Simulation summary

We ran r2SCAN on AlPPt5 in P4/mmm and found that its unit-cell volume (7 atoms) is 104.8 Å³ and its volume per atom is 14.97 Å³. When Fe2OsPt in P4/mmm is calculated with PBEsol, the unit-cell volume (4 atoms) is 51.45 Å³ and the volume per atom is 12.86 Å³. We ran r2SCAN on AlY5Zn4 in P4/mmm and found that its unit-cell volume (Z = 1) is 228.2 Å³. When ordered PtGe0.25Si0.75 in Pm is calculated with PET-OMAD-S (machine-learned potential), the unit-cell volume is 121.5 Å³ and the number of atoms in the cell is 8.